First-principles data

With PBEsol, we obtain for ThTl3 in Pm-3m a logarithmically averaged phonon energy ħω_log of 8.0 meV, a λ_L (clean limit) of 36 nm, a ξ_clean of 5239 nm and an electron–phonon coupling constant times mean square phonon energy of 33 meV².